Task: estimate the revTPSS result for Sr3Cu2Sc2O5S2 (I4/mmm).
Answer: volume of the conventional unit cell (28 atoms) 427.0 Å³